Q: What does r2SCAN+SOC give for SnMn3Nb2 (P63/mmc)?
A: The orbital magnetic moment of niobium with spins along c is -0.004 μB.

Q: What does r2SCAN+SOC give for CoRh3Zn2 (P4/mmm)?
A: The orbital magnetic moment of cobalt with spins along c is 0.075 μB and the orbital moment μL of Co for spins parallel to the a axis is 0.070 μB.

Q: What does r2SCAN+SOC give for NiFeHf2 (P4/mmm)?
A: The orbital magnetic moment of iron with spins along c is 0.021 μB, the orbital moment μL of Fe for spins parallel to the a axis is 0.023 μB and the orbital moment μL of Ni for spins parallel to the a axis is 0.027 μB.

Q: What does r2SCAN+SOC give for GaRhMnNb (F-43m)?
A: The orbital moment μL of Rh for spins parallel to the a axis is -0.005 μB.

Task: estimate the r2SCAN+SOC result for Sn2Rh4Ni2B (I4/mmm).
Answer: orbital magnetic moment of nickel with spins along c 0.018 μB, orbital magnetic moment of rhodium with spins along c 0.004 μB and orbital moment μL of Rh for spins parallel to the a axis 0.004 μB

Task: estimate the r2SCAN+SOC result for FeNi3Se4 (P-43m).
Answer: orbital moment μL of Ni for spins parallel to the a axis 0.061 μB and orbital moment μL of Fe for spins parallel to the a axis 0.050 μB